DFT results

With r2SCAN meta-GGA, we obtain for tetragonal CaPdF4 (No. 140) a vibrational free energy (50 K) of 49 meV/atom, a vibrational free energy (100 K) of 47 meV/atom, a vibrational free energy (200 K) of 36 meV/atom, a vibrational free energy (298 K) of 15 meV/atom, a vibrational free energy (600 K) of -88 meV/atom and a vibrational free energy (1000 K) of -282 meV/atom.